Simulation summary

Rb2SiTeSe2 (space group C2/m) by r2SCAN+rVV10 => unit cell volume 838.8 Å³, number of formula units Z 4, volume per atom 34.95 Å³
NbCu2Al (space group Fm-3m) by vdW-DF-C09 => unit cell volume 221.3 Å³, number of atoms in the cell 16, volume per atom 13.83 Å³
Mg3SSe3Zn (space group Cm) by DFT-r2SCAN => unit cell volume 390.4 Å³, number of formula units Z 2, volume per atom 24.40 Å³
gamma-titanium aluminide by EAM (force field) => unit cell volume (Z = 1) 34.78 Å³
KNaSe (space group Pnma) by r2SCAN+rVV10 => unit cell volume (Z = 4) 328.6 Å³, volume per atom 27.38 Å³
AsRbTe2 (space group R-3m) by DFT-r2SCAN => unit cell volume (hexagonal axes) 408.7 Å³, number of formula units Z 3
CaPb2S2SeSrTe (space group Pm) by DFT (LDA) => unit cell volume 219.4 Å³, number of formula units Z 1
NiHfAs2 (space group Pnma) by SevenNet-0 (machine-learned potential) => unit cell volume 267.4 Å³, number of formula units Z 4
As2Bi2Nb3Ta (space group Pmm2) by SevenNet-l3i5 (machine-learned potential) (remark: doubtful: it relaxed to a cell whose proportions differ from the given one's by over 8%) => unit cell volume (8 atoms) 164.9 Å³
FeO2Pd (space group R-3m) by PET-OMat-S (machine-learned potential) => unit cell volume (hexagonal axes) 144.5 Å³, number of atoms in the cell 12
AsIn4P3 (space group P-4m2) by GFN1-xTB (tight binding) => unit cell volume 215.5 Å³, number of atoms in the cell 8, volume per atom 26.94 Å³
Pt2CuZn (space group P4/mmm) by DFT (LDA) => unit cell volume (4 atoms) 53.09 Å³
ClCuO2Sr2 (space group R-3m) by r2SCAN+U+rVV10 => unit cell volume (hexagonal axes, 18 atoms) 377.3 Å³
CdLu (space group R-3m) by PET-OMat-S (machine-learned potential) => unit cell volume (hexagonal axes, 6 atoms) 148.5 Å³
NbNiSi (space group F-43m) by DFT-r2SCAN => unit cell volume (Z = 4) 179.5 Å³
MnBr2 (space group C2/m) by r2SCAN+rVV10 => unit cell volume 159.2 Å³, number of atoms in the cell 6
Ge2NbSc2Ta (space group P-4m2) by DFT-r2SCAN => unit cell volume 113.9 Å³, number of formula units Z 1
BrCl3I2La4 (space group Cm) by HSEsol => unit cell volume (20 atoms) 722.6 Å³, volume per atom 36.13 Å³
Au2Bi2In2Pt (space group C2/m) by r2SCAN+rVV10 => unit cell volume 336.8 Å³, number of formula units Z 2
cassiterite (stannic oxide) by DFT-PBEsol => unit cell volume (6 atoms) 73.12 Å³
SSeTi (space group P-3m1) by r2SCAN+rVV10 => unit cell volume (6 atoms) 124.3 Å³
CsCuI2 (space group C2/c) by r2SCAN+rVV10 => unit cell volume (16 atoms) 615.2 Å³
Ca2Mg2CuAs3 (space group P63/mmc) by r2SCAN+rVV10 => unit cell volume (Z = 2) 345.9 Å³
Sc2O3 (space group R-3c) by r2SCAN+rVV10 => unit cell volume (hexagonal axes) 348.0 Å³, number of atoms in the cell 30
CoNi16Ru (space group C2/m) by MACE-MPA-0 (machine-learned potential) => unit cell volume (36 atoms) 401.2 Å³
PdRuTeZn (space group P-4m2) by DFT-r2SCAN => unit cell volume (Z = 2) 158.1 Å³
La2IrI2 (space group R-3m) by DFT-PBE => unit cell volume (hexagonal axes) 571.6 Å³, number of atoms in the cell 15
As2Ga4NP (space group I-42m) by PET-OMat-S (machine-learned potential) => unit cell volume (Z = 2) 311.1 Å³
Cl4Sb4Se3Te (space group P3m1) by r2SCAN+D4 => unit cell volume (Z = 1) 354.6 Å³, volume per atom 29.55 Å³
Na2Sn3Zn (space group Cm) by DFT-r2SCAN => unit cell volume 313.6 Å³, number of atoms in the cell 12, volume per atom 26.13 Å³
BiMg2MnO6 (space group P1) by r2SCAN+U => unit cell volume 111.7 Å³, number of atoms in the cell 10
L12 NbCo3 (space group Pm-3m) by RPBE => unit cell volume 49.28 Å³, number of formula units Z 1, volume per atom 12.32 Å³